First-principles data

[DFT-r2SCAN] orthorhombic ZnSiN2 (Pna21, no. 33): electron mass (along c) = 0.33 m_e, electron mass (along b) = 0.34 m_e, electron mass (along a) = 0.38 m_e
[r2SCAN+rVV10] CdSb2 (Pna21, no. 33): electron mass (along c) = 0.16 m_e, electron mass (along b) = 0.17 m_e, electron mass (along a) = 0.18 m_e
[r2SCAN+rVV10] C20H24CdCl2N8 (P-1, no. 2): electron mass (at 13° from [1−10]) = 2.6 m_e, electron mass (at 12° from c) = 9.7 m_e, electron mass (at 19° from [110]) = 20 m_e
[r2SCAN+U] TaMoO4 (I41md, no. 109): electron mass (in the ab plane) = 0.82 m_e, electron mass (along c) = 10 m_e